DFT results

Crystal; Space group; Theory; Remark; Result
Na2Ag2HfSe4; C2/m; r²SCAN; -; "cell volume 419.4 Å³; number of formula units Z 2"
Ti6VMoC4; R3m; HSE; -; "cell volume (hexagonal axes) 449.5 Å³; number of atoms in the cell 36"
BaCu2S2; P-3m1; r²SCAN; -; cell volume (Z = 1) 100.3 Å³
Ca4ZnCu5Ga2; Amm2; PET-OMAD-S (machine-learned potential); -; "cell volume 420.9 Å³; number of formula units Z 2"
Ta28HgTe4Se4; I4/mmm; r²SCAN+rVV10; -; cell volume (74 atoms) 1456 Å³
WNb2; P-3m1; GGA-PBE; -; "cell volume 51.91 Å³; number of atoms in the cell 3"
TmRh3B2; P6/mmm; r²SCAN; -; cell volume (6 atoms) 77.34 Å³
hafnium nitride; P63/mmc; PET-OMAD-S (machine-learned potential); -; "cell volume 45.37 Å³; number of atoms in the cell 4"
SnSiGe2; P-4m2; GGA-PBEsol; -; "cell volume 98.56 Å³; number of atoms in the cell 4"
LiCa4B3N6; Im-3m; r²SCAN0; -; "cell volume 355.4 Å³; number of atoms in the cell 28"
D022 hafnium trialuminide; I4/mmm; vdW-DF-C09; -; cell volume (Z = 2) 137.1 Å³
carbon dioxide; P42/mnm; optPBE-vdW; -; "cell volume 87.67 Å³; number of atoms in the cell 6"
Ag2PdH4; I4/mmm; PET-OMat-S (machine-learned potential); -; "cell volume 149.6 Å³; number of formula units Z 2"
Na2WO4; Fd-3m; r²SCANh; -; "cell volume (56 atoms) 747.0 Å³; volume per atom 13.34 Å³"
Bi2TeSe; P3m1; DFT-LDA; -; "cell volume 367.8 Å³; number of atoms in the cell 12"
Al3B5As8; Cm; r²SCAN; -; cell volume (32 atoms) 556.3 Å³
K2ThCl4IBr; Cm; r²SCAN; -; cell volume (18 atoms) 645.7 Å³
NbPd6Zn; P4/mmm; r²SCAN; -; "cell volume 119.3 Å³; number of formula units Z 1"
marcasite-type FeSe2; Pnnm; HSE; -; cell volume (6 atoms) 99.18 Å³
lithium aluminum selenide; I-42d; r²SCAN+D4; -; "cell volume 366.1 Å³; number of formula units Z 4"
AlB5As6; Amm2; MACE-MPA-0+D3(BJ) (machine-learned potential); doubtful: it relaxed to a cell whose proportions differ from the given one's by over 8%; "cell volume 486.4 Å³; number of atoms in the cell 24"
Er2PdGa3; Cm; GGA-PBEsol; -; "cell volume 226.7 Å³; number of atoms in the cell 12"
AlZn; P4/mmm; GGA-PBE; -; cell volume (Z = 1) 32.88 Å³
GeICl; P3m1; rev-vdW-DF2; -; "cell volume 91.08 Å³; number of formula units Z 1; volume per atom 30.36 Å³"
LuOs3B2; P6/mmm; r²SCAN; -; cell volume (6 atoms) 78.60 Å³
AgRhS2; R-3m; r²SCAN; -; "cell volume (hexagonal axes) 232.0 Å³; number of atoms in the cell 12"
Ti4ZnInN2; P-6m2; GGA-PBEsol; -; "cell volume 107.1 Å³; number of formula units Z 1"
cesium strontium bromide; Pnma; GGA-PBE; -; "cell volume (20 atoms) 847.8 Å³; volume per atom 42.39 Å³"
Ba3GeS5; Pnma; HSEsol; -; cell volume (Z = 4) 965.2 Å³
WMnB2; Amm2; r²SCAN; -; cell volume (8 atoms) 76.48 Å³
MgTe; Fm-3m; MS-PBEl; -; cell volume (Z = 4) 212.8 Å³
NbW3; Fm-3m; r²SCAN+SOC; -; "cell volume 261.2 Å³; number of atoms in the cell 16; volume per atom 16.33 Å³"